DFT results

Y3CuAg2Al3 (No. 189) by PET-MAD-S 1.6 (machine-learned potential) → conventional cell volume 186.4 Å³, number of formula units Z 1
Ag3Mn2F7 (Amm2) by r2SCAN+U → unit-cell volume 339.6 Å³, number of formula units Z 2, volume per atom 14.15 Å³
Pb2SnSeTe2 (Imm2) by PET-OMat-S (machine-learned potential) → unit cell volume 394.9 Å³, number of formula units Z 2
Y2W2Si2C (No. 12) by r²SCAN → cell volume V (14 atoms) 246.0 Å³
Sc6S5 (No. 12) by r²SCAN → unit-cell volume (Z = 2) 410.5 Å³
Ga5N2PSb2 (No. 160) by PET-OMat-S (machine-learned potential) → volume of the conventional unit cell (hexagonal axes) 600.2 Å³, number of atoms in the cell 30, volume per atom 20.01 Å³
Sb (No. 194) by GGA-PBE → volume of the unit cell (2 atoms) 54.94 Å³
InAl5As6 (C222) by DFT-LDA → unit cell volume 557.3 Å³, number of formula units Z 2
PbSi3CGe3 (No. 160) by GGA-PBE → unit cell volume (hexagonal axes) 495.2 Å³, number of formula units Z 3, volume per atom 20.63 Å³
Ba2CeS4 (No. 55) by r2SCAN+rVV10 → cell volume (Z = 2) 414.1 Å³
In3Cu5O4 (No. 12) by GGA-PBE → cell volume V 425.3 Å³, number of atoms in the cell 24, volume per atom 17.72 Å³
MnFe3SiTe2Cl2 (P3m1) by r²SCAN → cell volume 198.1 Å³, number of formula units Z 1